IrMnKO6 (P312); r²SCAN; cohesive energy with spin-orbit coupling: 4.37 eV/atom
LiCaIrH6 (F-43m); r²SCAN; cohesive energy with spin-orbit coupling: 3.32 eV/atom